- Ni₃CdIn₂ (P6/mmm): r2SCAN+rVV10 unit cell volume (Z = 1) 100.6 Å³
- Ga₆P₃Sb₂As (C2): r2SCAN conventional cell volume (24 atoms) 559.6 Å³, volume per atom 23.32 Å³
- TlAgSe (P4/nmm): PET-MAD-S 1.6 (machine-learned potential) unit cell volume 157.3 Å³, number of atoms in the cell 6
- Mg₂SiTe₄ (P4̄2c): r2SCAN+rVV10 unit cell volume (14 atoms) 553.6 Å³, volume per atom 39.54 Å³
- C₁₆H₁₆N₆ (P2₁/c): r2SCAN+rVV10 volume of the conventional unit cell 649.0 Å³, number of formula units Z 2, volume per atom 8.540 Å³
- ordered Ge₀.₇Si₀.₃ (R3m): HISS volume of the unit cell (hexagonal axes, 30 atoms) 647.7 Å³
- Li₂GeSe₃ (Cmc2₁): r2SCAN cell volume (72 atoms) 1740 Å³, volume per atom 24.16 Å³
- NaCoF₃ (R3c): r2SCAN+U volume of the unit cell (hexagonal axes) 361.8 Å³, number of atoms in the cell 30, volume per atom 12.06 Å³
- M-type LuTaO₄: optB88-vdW unit cell volume (Z = 4) 290.3 Å³, volume per atom 12.10 Å³
- CsNb₆O₅(BO₃)₂ (P3̄m1): r2SCAN cell volume V 293.8 Å³, number of atoms in the cell 20, volume per atom 14.69 Å³
- KCu2S2 (I4/mmm): r2SCAN unit cell volume 191.1 Å³, number of formula units Z 2
- AuCu₂Zn (I4/mmm): PBEsol unit-cell volume 106.7 Å³, number of atoms in the cell 8
- CuVO₃ (Cm): PBEsol cell volume 149.4 Å³, number of formula units Z 2, volume per atom 14.94 Å³
- LuAuO₂ (R3̄m): r2SCAN conventional cell volume (hexagonal axes) 187.4 Å³, number of atoms in the cell 12
- LaZnAl2Si (Fmm2): r2SCAN unit-cell volume 387.6 Å³, number of formula units Z 4
- ordered Sc₀.₅In₀.₅N (R3̄m): r2SCAN unit cell volume (hexagonal axes, 24 atoms) 289.6 Å³